First-principles data

compound  symmetry  system  theory  remark  result
PtP2O6  Pmna, #53  native O interstitial, growth conditions giving the lowest defect formation energy  r2SCAN with HSE06 band edges  further charges may be stable  defect formation enthalpy with the Fermi energy at midgap 1.74 eV
MgBiSbF12  P1, #1  +3% (001) biaxial strain  HSE06+D3(BJ)  -  volume 14.3 Å³ per atom
KTlAg2Br6  R3, #146  -  r2SCAN+rVV10  -  enthalpy of formation -0.78 eV/atom
BaCa4Mg2  Cmmm, #65  -  DFT (r2SCAN)  -  plasma frequency ωp 3.30 eV; Fermi velocity vF (rms) 4.00 ×10⁵ m/s; product of resistivity and mean free path 19.4 ×10⁻¹⁶ Ω m²; lowest Drude plasma frequency 3.20 eV; largest principal value of ωp 3.43 eV; product of bulk resistivity and mean free path (ρ0λ) along the optimal axis 18.3 ×10⁻¹⁶ Ω m²
Ba2AuTlO4  P4/mmm, #123  lattice fixed to that of Ba2AuInO4  SCAN  -  reflectance at 589 nm 16.32 %; 589 nm refractive index 2.355; k at 589 nm 0.043; 193 nm refractive index 1.762; k at 193 nm 1.041
F-43m ErNiSb(110) on I-42d CuGaSe2(110)  -  -  r2SCAN+rVV10 with HSE06 band edges  4f levels left out  ΔEv (ErNiSb relative to CuGaSe2) 0.550 eV; ΔEc (ErNiSb relative to CuGaSe2) -0.416 eV
ordered MgSi0.5Ge0.5P0.5Sb1.5  P1, #1  -  DFT (PBEsol)  -  CBM effective mass 0.36 m₀
NaBaP  P-62m, #189  calculated at 300 K  r2SCAN+rVV10  -  force from third-order IFCs as % of that from second-order IFCs at classical thermal displacements 18; four-phonon scattering as a percentage of all scattering of heat-carrying phonons 6; percent of lattice heat conduction due to interband phonon tunneling 6
Pb3Sn3Se2Te4  C2/m, #12  -  r2SCAN+SOC  -  volume 32.0 Å³ per atom
Cs2PoBr4Cl2  I4/mmm  -  hybrid DFT (HSE06)  -  computed E_gap 3.30 eV
Ba(PF6)F  P-1, #2  -  DFT (r2SCAN)  -  enthalpy of formation -3.35 eV/atom
CrNpF6  R-3, #148  -  r2SCAN+U  -  μ0M 0.68 T
K2ZnGeBr6  R3, #146  -  r2SCAN+rVV10  -  enthalpy of formation -1.23 eV/atom
ErPdSi  Pmmn, #59  -  DFT (r2SCAN)  -  5d-projected local density of states at the Fermi level per eV per erbium atom 0.34; 4d-projected local density of states at the Fermi level per eV per palladium atom 0.15; 3p-projected local density of states at the Fermi level per eV per silicon atom 0.27
Zn4B6O13  I-43m  Zn vacancy  r2SCAN with HSE06 band edges  -  emission bandwidth at 300 K for electron capture by a center of charge -1 0.96 eV
4H-carborundum  -  complex of an O interstitial defect and Ge at the Si position  DFT (r2SCAN)  -  metastable (-2/-1) charge transition level above the VBM 1.21 eV
TiFe2Co2Au  Imm2, #44  +1% (001) biaxial strain  DFT (r2SCAN)  doubtful; without LO-TO splitting  highest-frequency Γ mode without LO–TO splitting 325 1/cm
largely disordered BaMo on amorphous ZrO2  -  -  r2SCAN with HSE06 band edges  a learned potential made the glass; doubtful  p-type SBH 4.367 eV
Li2NbVOs2Ge2  P-4m2, #115  -  DFT (r2SCAN)  -  distance to the convex hull 0.0 meV atom⁻¹; E_coh 5.17 eV/atom; volumetric mass density 10.36 g/cm^3; formation enthalpy with spin-orbit coupling -0.379 eV/atom
Rb3Pb2SnCl9  P-3m1, #164  -  r2SCAN+rVV10  -  shortest Sn–Cl distance 2.76 Å; shortest Pb–Cl distance 2.79 Å; shortest Rb–Cl distance 3.59 Å
Hf3O3N2  Cm, #8  Nb at the Hf position, Wyckoff site 2a, x = 0.73, y = 0, z = 0.88  r2SCAN with HSE06 band edges  further charges may be stable  number of singly occupied orbitals in the +1 charge state 0.00; number of singly occupied orbitals in the 0 charge state 1; number of singly occupied orbitals in the -1 charge state 2; number of singly occupied orbitals in the -3 charge state 0.00
Hg2PCl  Pmma, #51  -  r2SCAN+rVV10  -  phosphorus electric field gradient (Vzz) 1.99 ×10²¹ V/m²; EFG asymmetry parameter η at the P site 0.28; chlorine electric field gradient (Vzz) 7.63 ×10²¹ V/m²; EFG asymmetry parameter η at the Cl site 0.37; absolute value of the nuclear quadrupole coupling constant of chlorine 15.1 MHz; highest Cl NQR frequency 7.70 MHz
FePt3Zn  C2/c, #15  -  DFT (r2SCAN)  -  magnitude of the Fe spin magnetic moment with spin-orbit coupling 3.38 μ_B; magnitude of the Pt spin magnetic moment with spin-orbit coupling 0.22 μ_B; net spin magnetic moment including spin–orbit interaction 3.90 μB per formula unit
Cd6TiO8  Fm-3m, #225  -  DFT (PBEsol)  -  enthalpy of formation -1.45 eV/atom